Simulation summary

According to r2SCAN+rVV10, FeCl3 (C2/c, No. 15) has a total magnetic moment per formula unit of 0.00 μB.
At the r2SCAN+rVV10 level, Sr2DyRuO6 (C2/m, No. 12) (remark: 4f moments left out) shows a net moment of 0.00 μB/formula unit.
According to mBEEF, UPdAs2 (P4/nmm) has a magnetic moment per formula unit of 0.00 μB.
According to r2SCAN+rVV10, BaHgSbF (P4/nmm, No. 129) has a total magnetic moment of 0.00 μB/formula unit.